Simulation summary

crystal; space group; theory; shear modulus of elasticity [GPa]; Young's modulus [GPa]; negative ratio of transverse to axial strain; calculated density [g/cm³]; bulk modulus −V(∂P/∂V) [GPa]; universal anisotropy index A^U
Y2ScCBi; P4/mmm; r2SCAN meta-GGA; 55.7; 137; 0.23; 6.63; 84.4; 0.14